| Formula | Space group | Theory | Result |
|---|---|---|---|
| anatase-type SnO2 | I41/amd | MACE-MPA-0 (machine-learned potential) | cell volume V 169.4 Å³; number of formula units Z 4 |
| rhombohedral MnFeBr$_4$ | R-3m | r2SCAN+U+rVV10 | cell volume V (hexagonal axes, 18 atoms) 471.8 Å³ |
| trigonal Sr$_2$LaN$_2$Cl | P-3m1 | r2SCAN meta-GGA | cell volume V 128.3 Å³; number of formula units Z 1 |
| chalcopyrite CdSiAs$_2$ | - | r2SCAN meta-GGA | cell volume V 383.9 Å³; number of atoms in the cell 16 |
| LaPdBi | F-43m | r2SCAN meta-GGA | cell volume V 332.0 Å³; number of formula units Z 4 |
| CaMgZnSi2 | I-4m2 | MACE-MPA-0 (machine-learned potential) | cell volume V 196.7 Å³; number of atoms in the cell 10 |
| monoclinic Cu$_3$Y$_2$AlO$_6$ | C2/m | HSE06 hybrid DFT | cell volume V (24 atoms) 320.9 Å³; volume per atom 13.37 Å³ |
| L10 NiFe | P4/mmm | CHGNet 0.3.0 (machine-learned potential) | cell volume V (Z = 1) 22.38 Å³ |
| tetragonal Sr$_5$Mg$_4$Ga | P4/mmm | r2SCAN meta-GGA | cell volume V 351.1 Å³; number of atoms in the cell 10; volume per atom 35.11 Å³ |
| α-SnS | - | DFT-LDA | cell volume V (8 atoms) 180.7 Å³ |
| rhombohedral BiSbSeTe$_2$ | R3m | DFT-LDA | cell volume V (hexagonal axes) 454.9 Å³; number of atoms in the cell 15 |
| HfTiZr2O8 | P-42m | DFT (PBE) | cell volume V 132.2 Å³; number of atoms in the cell 12; volume per atom 11.01 Å³ |